Simulation summary

Nb2WAlC2 [P63mc] by N12 -> conventional cell volume 152.3 Å³, number of formula units Z 2, volume per atom 12.69 Å³
orthorhombic CoPd₃Si₈ [Pmmm] by DFT (r2SCAN) -> conventional cell volume 179.1 Å³, number of formula units Z 1
orthorhombic Cs₂AuO₂Br [Cmcm] by r²SCAN+rVV10 -> conventional cell volume 627.6 Å³, number of formula units Z 4, volume per atom 26.15 Å³
Sr2IrO4 [I41/acd] by DFT (r2SCAN) -> conventional cell volume 777.3 Å³, number of atoms in the cell 56
Hf2ScCu3Al6 [C2/m] by optPBE-vdW -> conventional cell volume 393.8 Å³, number of formula units Z 2
monoclinic ordered Hf₀.₈Zr₀.₂C [C2/m] by PET-OMAD-S (machine-learned potential) -> conventional cell volume (20 atoms) 246.9 Å³, volume per atom 12.34 Å³
rhombohedral Ca₂In₄SO₇ [R3m] by SevenNet-0+D3(BJ) (machine-learned potential) -> conventional cell volume (hexagonal axes, Z = 3) 640.0 Å³
α-Zr₂N₂S by hybrid DFT (HSE06) -> conventional cell volume 72.10 Å³, number of formula units Z 1, volume per atom 14.42 Å³
orthorhombic Hf₂ZrPd₄Si₄ [Immm] by DFT (PBEsol) -> conventional cell volume 345.0 Å³, number of atoms in the cell 22
rhombohedral BaSrPBr [R3m] by PET-MAD-S 1.6 (machine-learned potential) -> conventional cell volume (hexagonal axes) 415.7 Å³, number of atoms in the cell 12
orthorhombic Mo₈IrRuPt₄Ni₂ [Imm2] by DFT (PBEsol) -> conventional cell volume (Z = 2) 459.0 Å³, volume per atom 14.35 Å³
orthorhombic MnO₂ [Pbca] by r²SCANh -> conventional cell volume (24 atoms) 227.3 Å³
monoclinic Cs₄CuAgAs₂ [C2/m] by PET-MAD-S 1.6 (machine-learned potential) -> conventional cell volume 577.0 Å³, number of formula units Z 2
SbNbTe4 [Cmmm] by DFT (PBE) -> conventional cell volume 419.0 Å³, number of formula units Z 2, volume per atom 34.91 Å³
orthorhombic NaBi(IO₃)₄ [P2₁2₁2] by r²SCAN+rVV10 -> conventional cell volume (36 atoms) 524.2 Å³, volume per atom 14.56 Å³
ZrTiO4 [C2/m] by DFT (r2SCAN) -> conventional cell volume 319.7 Å³, number of atoms in the cell 24
Sr2PaP3 [C2/m] by r²SCAN+rVV10 -> conventional cell volume (Z = 4) 639.1 Å³
monoclinic Ag₄Ga₃Al [C2/m] by DFT (r2SCAN) -> conventional cell volume 270.4 Å³, number of formula units Z 2, volume per atom 16.90 Å³
tetragonal KNaLiVSe₄ [I-4] by DFT (PBEsol) -> conventional cell volume 425.5 Å³, number of atoms in the cell 16
B2 RhAl by DFT (PBEsol) -> conventional cell volume (Z = 1) 26.52 Å³
In2PAs [R3m] by DFT (PBE) -> conventional cell volume (hexagonal axes) 336.1 Å³, number of atoms in the cell 12, volume per atom 28.01 Å³
Cu4O3 [I41/amd] by r²SCAN+U -> conventional cell volume (28 atoms) 333.2 Å³
tetragonal Au₂HgSiSe₄ [I-42m] by DFT (LDA) -> conventional cell volume 390.4 Å³, number of formula units Z 2
orthorhombic Ba₃PbNd₈Pd₄O₂₀ [Pnc2] by DFT (r2SCAN) -> conventional cell volume 1084 Å³, number of formula units Z 2